First-principles data

SrMg2F6 (10-11) in P-31m, No. 162, 13.6 Å film; PBEsol; surface energy per unit area 0.5 J/m^2
Dy(OH)2Cl in P21/m, at 300 K; r²SCAN+rVV10; intragrain lattice thermal conductivity along a for a grain size of 100 nm 3.2 W m-1 K-1; κL along b in a single 100 nm grain 5.5 W m-1 K-1
Th6Mn23-type Y6Fe23; r2SCAN; reflection dip wavelength λ_dip 550 nm; reflectivity at the dip wavelength 50 %
BaIrBi3 in Pmn21, No. 31; r²SCAN+rVV10; unscreened free-carrier plasma energy ħω_p 2.86 eV; minimum Drude plasma frequency over polarization directions 2.58 eV; energy of the lowest plasmon mode 11.43 eV; solar energy absorption of an opaque layer 47 %; T_vis of a 10 nm film 25 %; width of the hyperbolic region 0.00 eV
Sc3Ru2PdSn3 in P-62m; r2SCAN; bulk modulus K 127 GPa
Cd2ZnTe3 in P3m1, No. 156, +1% biaxial strain in the (0001) plane, other dimensions held; AM05; E(ε) − E(0) 1.833 meV per atom; average in-plane stress (σxx + σyy)/2 (tensile > 0) 0.895 GPa
C7H5Cl3O in P21/c, No. 14; r²SCAN+rVV10; zz component of the O electric-field-gradient tensor in its principal axis system -20.2 ×10²¹ V/m²; O-site field-gradient asymmetry parameter 0.86; modulus of the oxygen nuclear quadrupole coupling e²Qq/h 12.5 MHz; highest-frequency O NQR line 3.38 MHz
SrAu4Al in Cmcm, No. 63; r2SCAN; volume-normalised absorption cross-section of a small spherical particle in water over 400–700 nm 25 μm²/μm³; volume-normalised absorption cross-section of a small spherical particle in water over 700–1350 nm 2.8 μm²/μm³
Ag2SO3 in P21/c, No. 14; HSE06; electronic contribution to the dielectric constant 3.82; RI 1.96; refractive index anisotropy (Δn) 0.098; sub-bandgap reflectance 0.104; αe 10.2 Å³ per formula unit
Ba2RuPdGa6 in R-3m, No. 166; r2SCAN; stiffness matrix element C11 124 GPa; stiffness matrix element C12 52.0 GPa; stiffness matrix element C13 51.5 GPa; stiffness matrix element C33 115 GPa; stiffness matrix element C44 48.3 GPa; stiffness matrix element C14 -18.3 GPa
AgCuF6 in R-3, No. 148; HSE06; lowest optical phonon frequency at Γ (imaginary shown as negative) 117.6 cm⁻¹
double perovskite Ba2MgWO6, N_O; r²SCAN with HSE06 band edges; (+3/+2) triple donor level above the valence band 0.34 eV; (+3/+2) triple donor level below the conduction band 3.98 eV; (+2/+1) double donor level above the valence band 1.08 eV; (+2/+1) double donor level below the conduction band 3.23 eV; (+1/0) donor level above the valence band 1.46 eV; (+1/0) donor level below the conduction band 2.86 eV
Be3P4 in C2221, No. 20; r²SCAN+rVV10; crystallographic density Dx 2.31 g/cm³; cohesive energy per atom 4.01 eV atom⁻¹
Cr4Al11 in P-1, No. 2, +3.6% uniaxial strain along [100], other dimensions held; PBEsol; average DOS within approximately ±0.4 eV of the Fermi level 0.559 states/eV per atom; spin polarization near the Fermi level -26.12 %; highest spin moment of any atom 1.663 Bohr magnetons; E(ε) − E(0) 11.45 meV per atom; axial stress under uniaxial loading (tensile positive) 7.049 GPa
Fe2OBr3 in C2/m, No. 12; HSE06; largest magnitude of the magnetisation integrated over one Fe-centred atomic sphere 3.87 Bohr magnetons
MnFeZnAl3 in I4/mmm; PET-OMat-S (machine-learned potential) (remark: doubtful: it relaxed to a cell whose proportions differ from the given one's by over 8%); lowest optical phonon frequency at Γ (imaginary shown as negative) 100.6 cm⁻¹
Ca3Ni7B2 (01-12) in R-3m, No. 166, terminated by Ca over B; r2SCAN; WF 3.0 eV
NiPt in Pmc21, Mn substituting for Ni (next to 6 Ni and 6 Pt), 1 in 12; r2SCAN; a-axis lattice constant 3.776 angstrom; lattice constant b 7.974 angstrom; unit-cell parameter c 5.310 angstrom; mean dopant–neighbour distance over the 12 closest atoms 2.648 angstrom; change in cell volume per atom 0.889 %
AgFeSnSe4 in Imma, No. 74; r2SCAN; formation energy per atom -0.3 eV atom⁻¹
Mg2Pd7Sb2 in Imm2; r2SCAN; unscreened free-carrier plasma energy ħω_p 4.47 eV; minimum Drude plasma frequency over polarization directions 3.90 eV; plasmonic figure of merit −ε′/ε″ at 633 nm 0.41; solar energy absorption of an opaque layer 38 %; T_vis of a 10 nm film 31 %; width of the hyperbolic region 0.00 eV
Rb6VCl8 in Fm-3m, No. 225; HSE06; calculated minimum vertical gap between the valence and conduction bands 3.60 eV
BaSrAg2Te2F2 in P4mm; r²SCAN with HSE06 band edges; p-type Fermi-level pinning energy relative to the valence band maximum -0.68 eV; n-type pinning energy below the conduction band minimum 1.19 eV
RbF·H2O in Pnma, No. 62, free carriers (electrons); r²SCAN + spin-orbit coupling; Seebeck coefficient S at T = 900 K and doping concentration 1e+18 cm⁻³ -549 μV/K; Seebeck coefficient S at T = 900 K and doping concentration 1e+19 cm⁻³ -352 μV/K; Seebeck coefficient S at T = 900 K and doping concentration 1e+20 cm⁻³ -168 μV/K
Sc2Fe3Co in P63/mmc, No. 194; r²SCAN + spin-orbit coupling; net spin magnetization 0.92 T
Ca2RuIrSi2 in P-4m2, No. 115; r2SCAN; unscreened free-carrier plasma energy ħω_p 2.75 eV; minimum Drude plasma frequency over polarization directions 2.01 eV; energy of the lowest plasmon mode 0.66 eV; optical transparency window width ΔE above the plasmon 0.02 eV; solar energy absorption of an opaque layer 53 %; T_vis of a 10 nm film 34 %
Cs2AuBi in Cmcm, No. 63, +3% biaxial strain in the (001) plane; PBEsol; E(ε) − E(0) 5.532 meV per atom; average in-plane stress (σxx + σyy)/2 (tensile > 0) 0.676 GPa
K2SiP2 in Ibam, No. 72, free carriers (electrons); r²SCAN + spin-orbit coupling; Seebeck coefficient S at T = 600 K and doping concentration 1e+18 cm⁻³ -625 μV/K; Seebeck coefficient S at T = 600 K and doping concentration 1e+19 cm⁻³ -428 μV/K; Seebeck coefficient S at T = 600 K and doping concentration 1e+20 cm⁻³ -237 μV/K; Seebeck coefficient S at T = 600 K and doping concentration 1e+21 cm⁻³ -98 μV/K
KBeInCl4 in P21/m, No. 11; r²SCAN+rVV10; E_above_hull 0.0 meV per atom; cohesive energy per atom 3.53 eV atom⁻¹; crystallographic density Dx 2.84 g/cm³
Na2AgRuF8 in Cmmm, No. 65; r2SCAN; density-of-states mass of conduction electrons 4.3 m_e; effective conduction band density of states (300 K) 2.3e+20 per cm³; splitting between the lowest CB and the next like-spin CB 0.22 eV; mh* 1.1 m_e; valence-band density-of-states effective mass 7.2 m_e; hole effective density of states (Nv) at 300 K 4.8e+20 per cm³
Sr2Ga3Ge in Fmmm, No. 69; r2SCAN; interband ε2 at 0.5 eV 39; interband ε2 at 0.75 eV 9.1; interband ε2 at 1 eV 8.3; interband ε2 at 1.25 eV 12; interband ε2 at 1.5 eV 11; interband ε2 at 2 eV 20
CdZn4Te4Se in Imm2, No. 44; HSE06 + spin-orbit coupling; Seebeck coefficient S (undoped, DOS scattering, 900 K) -990 μV/K
Fe2Pd9In in P4/mmm, No. 123; r2SCAN; net magnetization 0.7 μ_B/atom